Compound	Space group	Method	Remark	Net moment [μB/formula unit]
Zr4CN	Imma, orthorhombic	DFT-r2SCAN	the magnetic order is undecided	0.43